Simulation summary

formula  symmetry  theory  result
CoRh3Zr4  Pm  r2SCAN  cell volume 140.8 Å³; number of formula units Z 1; volume per atom 17.60 Å³
IrCoMoGe  F-43m  r2SCAN  cell volume 213.0 Å³; number of formula units Z 4; volume per atom 13.31 Å³
VCu3S3Se  R3m  vdW-DF3-opt1  cell volume (hexagonal axes) 460.6 Å³; number of atoms in the cell 24
AuCu2In2  I4mm  r2SCAN  cell volume 177.5 Å³; number of atoms in the cell 10
Cs3RhBr6  C2/m  r²SCAN+rVV10  cell volume (20 atoms) 753.0 Å³
Bi3Au4Sr4Sb  P-43m  PBEsol  cell volume (12 atoms) 346.3 Å³
WS3  P6/mmm  PBE  cell volume 334.5 Å³; number of atoms in the cell 12; volume per atom 27.87 Å³
CsCl-type LuCd  Pm-3m  r²SCAN+SOC  cell volume (Z = 1) 48.20 Å³
PbRh2Ba  R-3m  r2SCAN  cell volume (hexagonal axes, 36 atoms) 802.1 Å³; volume per atom 22.28 Å³
Cs2AuH5  I4mm  MS2  cell volume (Z = 2) 368.6 Å³
TiZnN2  I-42d  PET-OMAD-S (machine-learned potential)  cell volume 188.9 Å³; number of atoms in the cell 16
Lu4S5O3  Cm  PBEsol  cell volume 440.6 Å³; number of formula units Z 2
Cr3Si  Pm-3n  SevenNet-0 (machine-learned potential)  cell volume (Z = 2) 92.21 Å³
Cd4AsSe2I  I-4  r2SCAN  cell volume (16 atoms) 498.8 Å³
AlInPd2Ba  P4/nmm  r²SCAN+rVV10  cell volume (Z = 2) 224.8 Å³
6R-CaSi2  -  LAK  cell volume (hexagonal axes) 395.3 Å³; number of atoms in the cell 18
Mo3Al  Immm  PBEsol  cell volume (Z = 2) 120.9 Å³
AuPtTe3  P2_1/m  r²SCAN+rVV10  cell volume 272.0 Å³; number of atoms in the cell 10
PdCo3Se8  C2/m  r²SCAN+rVV10  cell volume (Z = 2) 438.0 Å³
Sn2GeSe6  P-31m  PBEsol+D3(BJ)  cell volume 205.7 Å³; number of atoms in the cell 9
Cu2Ag  P-3m1  PET-OMAD-S (machine-learned potential)  cell volume 79.18 Å³; number of atoms in the cell 6
AlIrTaLi  F-43m  LDA  cell volume 222.5 Å³; number of atoms in the cell 16; volume per atom 13.91 Å³
Cd2Pb4Te3Se3  C2  PBEsol  cell volume 691.9 Å³; number of formula units Z 2; volume per atom 28.83 Å³
Pd3O8  R-3  MACE-MPA-0 (machine-learned potential)  cell volume (hexagonal axes, 33 atoms) 392.4 Å³